Calculated properties

Calculations on cubic LaFe3O4 (Pm-3n) with HSE06 yield a unit cell volume (16 atoms) of 199.8 Å³ and a volume per atom of 12.49 Å³. With PBEsol, we obtain for Cs2NaIrCl6 (Fm-3m) a unit cell volume (40 atoms) of 1065 Å³ and a volume per atom of 26.63 Å³. Calculations on GaB3P4 (Cm) with PBEsol yield a unit cell volume (16 atoms) of 215.9 Å³ and a volume per atom of 13.49 Å³. Calculations on monoclinic Fe9Ge (C2/m) with PBEsol yield a unit cell volume of 221.7 Å³ and a number of atoms in the cell of 20.